1. As1 Te1 Ti1 in Immm: r²SCAN+rVV10 unit-cell volume (Z = 4) 240.5 Å³